Within r²SCAN, tetragonal HfTiNbRh (No. 99) is found to have an intraband plasma frequency of 4.75 eV, a r.m.s. Fermi speed of 3.72 ×10⁵ m/s, an electrical resistivity times electron MFP of 9.00 ×10⁻¹⁶ Ω m², a minimum plasma frequency of 3.28 eV, a maximum plasma frequency of 5.34 eV and a product of bulk resistivity and mean free path (ρ_0λ) along the optimal axis of 7.44 ×10⁻¹⁶ Ω m².

Within r²SCAN, tetragonal CaPd2PtB (No. 99) is found to have an intraband plasma frequency of 4.88 eV, a r.m.s. Fermi speed of 7.26 ×10⁵ m/s, an electrical resistivity times electron MFP of 15.5 ×10⁻¹⁶ Ω m², a minimum plasma frequency of 4.07 eV, a maximum plasma frequency of 6.18 eV and a product of bulk resistivity and mean free path (ρ_0λ) along the optimal axis of 9.47 ×10⁻¹⁶ Ω m².

tetragonal BaCu4S4 (No. 87) was studied in r²SCAN, where its intraband plasma frequency equals 2.42 eV, its r.m.s. Fermi speed equals 2.84 ×10⁵ m/s, its electrical resistivity times electron MFP equals 25.2 ×10⁻¹⁶ Ω m², its minimum plasma frequency equals 1.93 eV, its maximum plasma frequency equals 3.18 eV and its product of bulk resistivity and mean free path (ρ_0λ) along the optimal axis equals 13.7 ×10⁻¹⁶ Ω m².

Within r²SCAN, tetragonal Ta5Sb4 (No. 87) is found to have an intraband plasma frequency of 2.88 eV, a r.m.s. Fermi speed of 4.06 ×10⁵ m/s, an electrical resistivity times electron MFP of 25.8 ×10⁻¹⁶ Ω m², a minimum plasma frequency of 2.74 eV, a maximum plasma frequency of 3.15 eV and a product of bulk resistivity and mean free path (ρ_0λ) along the optimal axis of 20.6 ×10⁻¹⁶ Ω m².

Within r²SCAN, monoclinic Ca6Pd2O (No. 14) is found to have an intraband plasma frequency of 2.04 eV, a r.m.s. Fermi speed of 3.35 ×10⁵ m/s, an electrical resistivity times electron MFP of 43.3 ×10⁻¹⁶ Ω m², a minimum plasma frequency of 1.72 eV, a maximum plasma frequency of 2.36 eV and a product of bulk resistivity and mean free path (ρ_0λ) along the optimal axis of 33.5 ×10⁻¹⁶ Ω m².

Within r²SCAN, monoclinic HfZrTiNi3PdAs4 (No. 6) is found to have an intraband plasma frequency of 0.91 eV, a r.m.s. Fermi speed of 2.23 ×10⁵ m/s, an electrical resistivity times electron MFP of 139 ×10⁻¹⁶ Ω m², a minimum plasma frequency of 0.64 eV, a maximum plasma frequency of 1.16 eV and a product of bulk resistivity and mean free path (ρ_0λ) along the optimal axis of 87.1 ×10⁻¹⁶ Ω m².

tetragonal La5S8 (No. 82) was studied in r²SCAN+rVV10, where its intraband plasma frequency equals 0.63 eV, its r.m.s. Fermi speed equals 0.78 ×10⁵ m/s, its electrical resistivity times electron MFP equals 107 ×10⁻¹⁶ Ω m², its minimum plasma frequency equals 0.47 eV, its maximum plasma frequency equals 0.70 eV and its product of bulk resistivity and mean free path (ρ_0λ) along the optimal axis equals 90.6 ×10⁻¹⁶ Ω m².

Within r²SCAN, orthorhombic CaMgSn5 (No. 65) is found to have an intraband plasma frequency of 5.78 eV, a r.m.s. Fermi speed of 9.07 ×10⁵ m/s, an electrical resistivity times electron MFP of 14.3 ×10⁻¹⁶ Ω m², a minimum plasma frequency of 4.74 eV, a maximum plasma frequency of 6.43 eV and a product of bulk resistivity and mean free path (ρ_0λ) along the optimal axis of 11.5 ×10⁻¹⁶ Ω m².